Calculated properties

MACE-MPA-0 (machine-learned potential) predicts that CdGeO3 (space group R-3c) has a ΔHf of -1.48 eV atom⁻¹. HSE06 predicts that TaLuSr₂N₄ (space group P2/c) has a ΔHf of -1.23 eV atom⁻¹.